Calculated properties

[r2SCAN] orthorhombic HoPS (space group Pnma): shear modulus = 59.1 GPa, Young's modulus = 145 GPa, Poisson ratio = 0.23, density = 6.45 g/cm³, hydrostatic bulk modulus = 89.7 GPa, universal anisotropy index = 0.38
[r2SCAN] orthorhombic RbB3O5 (space group P2_12_12_1): shear modulus = 18.6 GPa, Young's modulus = 44.7 GPa, Poisson ratio = 0.20, density = 2.92 g/cm³, hydrostatic bulk modulus = 24.1 GPa, universal anisotropy index = 3.8